DFT results

Crystal	Space group	System	Method	Result
Zr3Mo	Imma, #74	-	r²SCAN	volume 20.9 Å³/atom
Sc4ZrP5	P63/mmc	-	r²SCAN	bulk modulus 109 GPa
TaV3Sn4	Amm2, #38	-	PBEsol	bulk modulus 112 GPa
Y3Ir2In4	P-6, #174	-	r²SCAN	modulus of rigidity 41.8 GPa; Young modulus 109 GPa; Poisson's ratio σ 0.31; volumetric mass density 9.08 g/cm^3; bulk modulus 94.0 GPa; universal anisotropy index (5G_V/G_R + K_V/K_R − 6) 0.78
Sc2Ag	Cmcm, #63	-	r²SCAN	average Bader charge of Ag -1.81 e
Sr2PtSbO6	C2/m, #12	at 600 K	r²SCAN	median mean free path of heat carriers 13 nm; median heat-carrier speed 2.9 km s⁻¹; median phonon scattering time for heat-carrying modes 4.4 ps
Al8Ta6O27F	P1	-	r²SCAN	E_hull 41 meV/atom; cohesion energy 6.83 eV/atom; volumetric mass density 6.81 g/cm^3; formation energy E_f calculated with spin–orbit coupling (SOC) -3.159 eV/atom; cohesive energy per atom with spin-orbit coupling (SOC) 6.76 eV/atom
Dy3Si2O6Cl5	C2/m, #12	-	r²SCAN	bulk modulus 59.6 GPa